Computed values

Within DFT (r2SCAN), ScNi4Al3 (#166) is found to have a G of 68.2 GPa, a modulus of elasticity of 178 GPa, a Poisson's ratio (μ) of 0.31, a volumetric mass density of 5.91 g/cm3, a bulk modulus of elasticity of 153 GPa and a universal elastic anisotropy (A_U) of 0.91. Within r2SCAN+rVV10, Re3Se4Cl (P-1) is found to have a G of 22.6 GPa, a modulus of elasticity of 56.1 GPa, a Poisson's ratio (μ) of 0.24, a volumetric mass density of 8.49 g/cm3, a bulk modulus of elasticity of 30.4 GPa and a universal elastic anisotropy (A_U) of 3.2.